Calculated properties

## GeSi2N4 in Cc, O substituting for N (site 4 of 4), 1 in 16
DFT (r2SCAN) results
remark: doubtful: it includes the strain energy of another functional's geometry
ΔE_sub: 0.98 eV

## NaCrTe in No. 129
DFT (r2SCAN) results
theoretical minimum vertical gap between the valence and conduction bands: 0.40 eV

## Lu3Re7B2 in No. 166
DFT (r2SCAN) results
ρ: 16.24 g/cm3
formation energy ΔEcp relative to the most competing phases: 120 meV atom⁻¹
cohesive energy of the solid: 6.79 eV atom⁻¹
electronic density of states at the Fermi level N(EF): 0.53 per eV per atom

## Li2NiN in No. 191, double counting: fixed, kelvin: 600
PBEsol+DMFT at 600 K with a fixed double counting results
magnetic-ion character at the poorer band edge in DMFT, set to 0 if gapless or if a wide band determines the gap: 0.0 %